With r²SCAN+rVV10, we obtain for I4/mcm Ta2Si(101) on Pm-3n W(100) a work per unit area to separate the interface into two free surfaces of 5.52 J m⁻², a shortest film–substrate distance of 2.44 Å and a junction contact potential of -1.05 eV.
With r²SCAN+rVV10, we obtain for Os(0001) on Ga2O3(010) (β-gallia structure) (remark: this method failed a lab check: a work of adhesion's change between two substrates) a reversible work per unit area to separate the interface into two free surfaces of 2.54 J m⁻², a work of adhesion (capped at twice the metal surface energy) of 2.54 J m⁻² and a Young–Dupré contact angle of 108 degrees.
With r²SCAN+rVV10, we obtain for a film of LaOBr (001) [P4/nmm] on BiOI (001) [P4/nmm] a work per unit area to separate the interface into two free surfaces of 0.294 J m⁻², a shortest film–substrate distance of 3.94 Å and an interfacial dipole of 0.246 eV.
Calculations on a film of PbTiO3 (100) [P4mm] on BaTiO3 (100) [Amm2] with r²SCAN+rVV10 yield a work per unit area to separate the interface into two free surfaces of 2.62 J m⁻², a shortest film–substrate distance of 1.99 Å and an interfacial dipole of 3.08 eV.
With r²SCAN+rVV10, we obtain for a film of La2O3 (0001) [P-3m1] on AlAs (111)A [F-43m] a work per unit area to separate the interface into two free surfaces of 1.96 J m⁻², a shortest film–substrate distance of 1.83 Å and an interfacial dipole of -1.97 eV.
Calculations on a film of FeP2 (101) [Pnnm] on Ge (100) [Fd-3m] with r²SCAN+rVV10 yield a work per unit area to separate the interface into two free surfaces of 2.15 J m⁻², a shortest film–substrate distance of 2.41 Å and an interfacial dipole of 0.0962 eV.
With r²SCAN+rVV10, we obtain for a film of WC (10-10) [P-6m2] on ScPd3 (100) [Pm-3m] a work per unit area to separate the interface into two free surfaces of 4.45 J m⁻², a shortest film–substrate distance of 2.19 Å and a junction contact potential of 1.45 eV.
Calculations on a film of NbP (101) [I41md] on Ba3As2O8 (0001) [R-3m] with r²SCAN+rVV10 (remark: this method failed a lab check: work of separation) yield a work per unit area to separate the interface into two free surfaces of 0.334 J m⁻².
With r²SCAN+rVV10, we obtain for a Rh (111) coating on ilmenite-type MgTiO3 (10−14) (remark: this method failed a lab check: a work of adhesion's change between two substrates) a reversible work per unit area to separate the interface into two free surfaces of 1.17 J m⁻², a work of adhesion (capped at twice the metal surface energy) of 1.17 J m⁻² and a Young–Dupré contact angle of 124 degrees.
Calculations on a film of In (101) [I4/mmm] on GaSe (0001) [P-6m2] with r²SCAN+rVV10 (remark: this method failed a lab check: work of separation) yield a work per unit area to separate the interface into two free surfaces of 0.309 J m⁻².
With r²SCAN+rVV10, we obtain for Fm-3m SrO(100) on R-3m RbLaO2(10-14) a work per unit area to separate the interface into two free surfaces of 0.368 J m⁻², a shortest film–substrate distance of 2.75 Å and an interfacial dipole of 0.345 eV.
Calculations on a film of Cu3Sn (100) [Pmmn] on ZrS2 (0001) [P-3m1] with r²SCAN+rVV10 (remark: this method failed a lab check: work of separation) yield a work per unit area to separate the interface into two free surfaces of 0.45 J m⁻².
With r²SCAN+rVV10, we obtain for a Pd (001) coating on fluorite-type CaF2 (110) (remark: this method failed a lab check: a work of adhesion's change between two substrates) a reversible work per unit area to separate the interface into two free surfaces of 0.69 J m⁻², a work of adhesion (capped at twice the metal surface energy) of 0.69 J m⁻² and a Young–Dupré contact angle of 132 degrees.
With r²SCAN+rVV10, we obtain for C2/m CuAl(001) on Pm-3m PrMg(100) a work per unit area to separate the interface into two free surfaces of 2.70 J m⁻², a shortest film–substrate distance of 2.74 Å and a junction contact potential of 1.93 eV.
Calculations on a film of NbRh3 (100) [Pm-3m] on Ti3AlC (100) [Pm-3m] with r²SCAN+rVV10 yield a work per unit area to separate the interface into two free surfaces of 4.76 J m⁻², a shortest film–substrate distance of 2.05 Å and a junction contact potential of 0.259 eV.
With r²SCAN+rVV10, we obtain for a film of PtTe (0001) [R-3m] on Ir2Si (001) [Pnma] a work per unit area to separate the interface into two free surfaces of 1.51 J m⁻², a shortest film–substrate distance of 2.52 Å and a junction contact potential of -0.30 eV.
Calculations on a film of Pr (0001) [P63/mmc] on SnS (100) [Pnma] with r²SCAN+rVV10 (remark: this method failed a lab check: work of separation) yield a work per unit area to separate the interface into two free surfaces of 1.39 J m⁻².
With r²SCAN+rVV10, we obtain for a film of Zr (0001) [P63/mmc] on GeS2 (001) [P21/c] (remark: this method failed a lab check: work of separation) a work per unit area to separate the interface into two free surfaces of 3.41 J m⁻².
With r²SCAN+rVV10, we obtain for a film of WS2 (0001) [P63/mmc] on GaSe (0001) [P63/mmc] a work per unit area to separate the interface into two free surfaces of 0.25 J m⁻², a shortest film–substrate distance of 3.52 Å and an interfacial dipole of 0.05 eV.
Calculations on F-43m AlP(111)A on P-3m1 SrMg2As2(0001), fit 2 with r²SCAN+rVV10 yield a work per unit area to separate the interface into two free surfaces of 1.27 J m⁻², a shortest film–substrate distance of 2.62 Å and an interfacial dipole of 0.962 eV.
Calculations on Fm-3m LaSb(100) on I41/amd ScVO4(110) with r²SCAN+rVV10 (remark: this method failed a lab check: work of separation) yield a work per unit area to separate the interface into two free surfaces of 0.73 J m⁻².
With r²SCAN+rVV10, we obtain for a film of WSi2 (110) [I4/mmm] on ZnS (0001)A [P63mc] [4H polytype] (remark: this method failed a lab check: work of separation) a work per unit area to separate the interface into two free surfaces of 1.38 J m⁻².
With r²SCAN+rVV10, we obtain for a film of Pd4Se (100) [P-421c] on Pd4S (100) [P-421c] a work per unit area to separate the interface into two free surfaces of 3.34 J m⁻², a shortest film–substrate distance of 2.65 Å and a junction contact potential of -0.0255 eV.
Calculations on a film of InSb (110) [F-43m] on SrAl4O7 (001) [C2/c] with r²SCAN+rVV10 yield a work per unit area to separate the interface into two free surfaces of 0.806 J m⁻², a shortest film–substrate distance of 2.13 Å and an interfacial dipole of 0.258 eV.
With r²SCAN+rVV10, we obtain for a film of TiAl3 (112) [I4/mmm] on LiNbO3 (11-20) [R3c] (remark: this method failed a lab check: work of separation) a work per unit area to separate the interface into two free surfaces of 1.68 J m⁻².
Calculations on a film of BN (110) [F-43m] on PbSe (110) [Fm-3m] with r²SCAN+rVV10 yield a work per unit area to separate the interface into two free surfaces of 0.471 J m⁻², a shortest film–substrate distance of 2.40 Å and an interfacial dipole of 0.825 eV.
Calculations on Ca(111) on ZrO2(001) (tetragonal zirconia structure) with r²SCAN+rVV10 (remark: this method failed its lab check) yield a reversible work per unit area to separate the interface into two free surfaces of 1.48 J m⁻² and a Young–Dupré contact angle of 0 degrees.
Calculations on a film of In2Se3 (10-10) [P61] on RbLaO2 (0001) [R-3m] with r²SCAN+rVV10 yield a work per unit area to separate the interface into two free surfaces of 0.630 J m⁻², a shortest film–substrate distance of 1.97 Å and an interfacial dipole of 3.17 eV.
Calculations on P-62m CaAgP(0001) on P-3m1 TiS2(0001) with r²SCAN+rVV10 yield a work per unit area to separate the interface into two free surfaces of 1.10 J m⁻², a shortest film–substrate distance of 2.72 Å and an interfacial dipole of -3.57 eV.
With r²SCAN+rVV10, we obtain for Ir(111) on LiYF4(112) (scheelite structure) (remark: this method failed a lab check: a work of adhesion's change between two substrates) a reversible work per unit area to separate the interface into two free surfaces of 0.55 J m⁻², a work of adhesion (capped at twice the metal surface energy) of 0.55 J m⁻² and a Young–Dupré contact angle of 144 degrees.
With r²SCAN+rVV10, we obtain for a K (110) coating on Sr-terminated orthorhombic perovskite-type SrHfO3 (010) (remark: this method failed a lab check: a work of adhesion's change between two substrates) a reversible work per unit area to separate the interface into two free surfaces of 0.37 J m⁻², a work of adhesion (capped at twice the metal surface energy) of 0.26 J m⁻² and a Young–Dupré contact angle of 0 degrees.
Calculations on a film of TiO2 (100) [P42/mnm] on MgWO4 (010) [P2/c] with r²SCAN+rVV10 yield a work per unit area to separate the interface into two free surfaces of 0.404 J m⁻², a shortest film–substrate distance of 1.99 Å and an interfacial dipole of 0.699 eV.